Simulation summary

When TiV3Mo4 in P4/mmm is calculated with r²SCAN, the states at the Fermi level is 1.05 per eV per atom.
We ran r2SCAN+U on Cs2MnF6 in Fm-3m and found that its isochoric specific heat at 298 K is 0.437 J/(g K).
When Li2Pu2Br7 in P-1 is calculated with r2SCAN+rVV10, the nearest neighbours (Li–Br) is 2.32 Å and the nearest neighbours (Pu–Br) is 2.91 Å.
We ran r²SCAN on CaNi5Ge2 in Immm and found that its bulk modulus is 133 GPa.
When V on Al's site in K3AlAs2 in P-1 (site 2i at 0.17 0.11 0.51) is calculated with r2SCAN+rVV10 with HSE06 band edges, the unpaired electrons (charge +2) is 0.00, the unpaired electrons (charge +1) is 1 and the unpaired electrons (charge 0) is 2.
We ran r2SCAN+U on SrMnO2I in Cmcm (at 600 K) and found that its cubic forces at classical thermal displacements percent of harmonic is 23, its four phonon percent of heat carrying phonons scattering is 18 and its tunnelling percent of conductivity is 11.
When Ba3Ni2Zn in Pnma is calculated with r²SCAN, the states at the Fermi level per eV per atom of its element (Ba 5d) is 0.59, the states at the Fermi level per eV per atom of its element (Ni 3d) is 0.29 and the states at the Fermi level per eV per atom of its element (Zn 3d) is 0.008.
When the (110) facet of MoIr in P4/mmm (5.8 Å film) is calculated with PBEsol, the calculated band gap is 0.00 eV. Experiment gives bulk MoIr (Pmma) a band gap of 0 eV (a metal, no gap).
We ran r2SCAN+rVV10 on NiPdTaTe3 in P2_1/m and found that its calculated band gap with spin-orbit coupling is 0.00 eV.
When HgCd4S5 in R3m is calculated with HSE06 with spin–orbit coupling, the undoped conductivity over relaxation time (a, 900 K) is 0.00047 ×10¹⁸ per Ω m s.
We ran r²SCAN on YTiRuO6 in P312 and found that its lowest optical vibration at Γ is 80 cm⁻¹.
When the (101) surface of FeCoB in Fmmm is calculated with r²SCAN, the work function is 4.40 eV.